According to SOGGA, rhombohedral NbTi₃C₂N₂ in R3̄m has a unit cell volume (hexagonal axes, Z = 3) of 236.1 Å³.
According to AM05, orthorhombic magnesium zinc oxide MgZn₃O₄ in Amm2 has a volume of the unit cell of 199.9 Å³, a number of formula units Z of 2 and a volume per atom of 12.50 Å³.
At the GGA-PBEsol level, MgZn3Se2Te2 in Pmm2 shows a unit cell volume of 209.3 Å³, a number of formula units Z of 1 and a volume per atom of 26.17 Å³.
At the HSE level, cubic rubidium indium bismuth chloride Rb₂InBiCl₆ in Fm3̄m shows a unit cell volume (40 atoms) of 1465 Å³ and a volume per atom of 36.63 Å³.
According to GGA-PBEsol, tetragonal Hf₂Ga intermetallic in I4/mcm has a unit-cell volume (12 atoms) of 229.4 Å³.
According to MS2, cubic Ba₂NiWO₆ (barium nickel tungstate) in Fm3̄m has a cell volume of 525.3 Å³ and a number of atoms in the cell of 40.
At the r2SCAN-L level, tetragonal magnesium zinc oxide MgZn₂O₃ in I4/mmm shows a unit-cell volume of 116.4 Å³ and a number of formula units Z of 2.
According to r²SCAN, α-HgNa has a unit cell volume (16 atoms) of 401.9 Å³.